Computed values

We ran r2SCAN with HSE06 band edges on antisite Al on the Sn sublattice (AlSn) in Sn2Al2Ca2O9 [#60] and found that its unpaired electrons (charge +2) is 1, its unpaired electrons (charge +1) is 0.00, its unpaired electrons (charge 0) is 1 and its unpaired electrons (charge -1) is 0.00.

When a Se vacancy (VSe) in Ba6Te3SeS2 [#12] is calculated with r2SCAN+rVV10 with HSE06 band edges (remark: further charges may be stable), the unpaired electrons (charge +2) is 0.00, the unpaired electrons (charge +1) is 1 and the unpaired electrons (charge 0) is 0.00.

We ran r2SCAN+rVV10 with HSE06 band edges on F on Te's site in Ca5MgTe6 [C2/m] (site 4i at 0.26 0 0.74) and found that its unpaired electrons (charge +1) is 0.00, its unpaired electrons (charge 0) is 1 and its unpaired electrons (charge -1) is 0.00.

When a Nb atom occupying a W lattice site (NbW) in W2GaLiO8 [#13] is calculated with r2SCAN with HSE06 band edges, the unpaired electrons (charge +2) is 1, the unpaired electrons (charge +1) is 0.00 and the unpaired electrons (charge -1) is 0.00.